DFT results

Q: What does r²SCAN give for NbP2S8 (space group P-4n2) (remark: signs depend on the cell's orientation)?
A: The piezoelectric charge coefficient d15 is -1.6 pC/N and the piezoelectric charge coefficient d31 is -1.3 pC/N.

Task: estimate the r2SCAN+rVV10 and r2SCAN result for gallium(II) sulfide (space group R3m) (remark: signs depend on the cell's orientation).
Answer: piezoelectric charge coefficient d15 1.8 pC/N, piezoelectric charge coefficient d22 -1.6 pC/N, piezoelectric charge coefficient d31 0.0 pC/N and piezoelectric charge coefficient d33 0.4 pC/N

Task: estimate the r2SCAN+U and HSE06 result for Cr4OF11 (space group P2) (remark: signs depend on the cell's orientation).
Answer: piezoelectric charge coefficient d34 0.7 pC/N and piezoelectric charge coefficient d36 0.0 pC/N

Q: What does r2SCAN+rVV10 and r2SCAN give for In2TeS2 (space group I41md) (remark: signs depend on the cell's orientation)?
A: The piezoelectric charge coefficient d15 is -7.9 pC/N, the piezoelectric charge coefficient d31 is -4.8 pC/N and the piezoelectric charge coefficient d33 is 8.4 pC/N.

Q: What does r²SCAN give for half-Heusler NiLuSb (remark: signs depend on the cell's orientation)?
A: The piezoelectric charge coefficient d14 is 5.2 pC/N.

Task: estimate the r²SCAN result for InGa3O6 (space group Cm) (remark: signs depend on the cell's orientation).
Answer: piezoelectric charge coefficient d31 1.8 pC/N, piezoelectric charge coefficient d32 4.8 pC/N, piezoelectric charge coefficient d33 2.9 pC/N and piezoelectric charge coefficient d35 -11.1 pC/N

Q: What does r²SCAN give for half-Heusler IrTiAs (remark: signs depend on the cell's orientation)?
A: The piezoelectric charge coefficient d14 is -4.8 pC/N.